DFT results

compound, space group, system, method, remark, result
monoclinic Ag4TeO5, "C2/c, no. 15", (100)-oriented surface, DFT-r2SCAN, may be polar, E_surf 0.57 J/m²
rhombohedral HfZrZn17, "R3m, no. 160", -, DFT-r2SCAN, "metallic, and in good metals electrons carry most of the heat", Pugh's ratio B/G 1.62; speed of sound (longitudinal) 4.97 km/s; transverse speed of sound 2.90 km/s; Debye velocity 3.21 km/s; Debye temperature 391 K; minimum lattice thermal conductivity κ_min 1.0 W/(m K)
tetragonal NbBO4, "I4_1/amd, no. 141", -, "HSE06, on the structure from r2SCAN", -, HSE06 electronic dielectric constant 5.04
hexagonal BaCaAsH, "P6_3mc, no. 186", -, r2SCAN+rVV10 shifted to the HSE06 gap, -, "calculated blueshift of the absorption onset from the bandgap 0.07 eV; optical absorption edge at 10 μm⁻¹ (direct transitions only) 2.79 eV; linear absorption coefficient (direct transitions, 589 nm) 0.00 per μm; ideal solar conversion efficiency of a 0.5 micron thick PV cell without phonon-assisted absorption 12.8 %"
LuF3, Pm-3m, -, r2SCAN shifted to the HSE06 gap, -, "optical absorption edge at 10 μm⁻¹ (direct transitions only) 10.63 eV; linear absorption coefficient (direct transitions, 589 nm) 0.00 per μm; ideal solar conversion efficiency of a 0.5 micron thick PV cell without phonon-assisted absorption 0.0 %"
orthorhombic Ca3MgO4, "Cmmm, no. 65", -, DFT-r2SCAN, -, average vibrational frequency of the calcium atoms 256 cm-1; average vibrational frequency of the magnesium atoms 239 cm-1; average vibrational frequency of the oxygen atoms 360 cm-1
monoclinic LuCrOS2, "C2/m, no. 12", -, DFT-r2SCAN, -, avg. Bader vol. (Lu) 12.6 Å3; avg. Bader vol. (Cr) 9.1 Å3; avg. Bader vol. (O) 11.7 Å3; avg. Bader vol. (S) 21.6 Å3
monoclinic RhCuAl4, "C2/m, no. 12", -, r2SCAN+rVV10, -, calculated bandgap energy 0.00 eV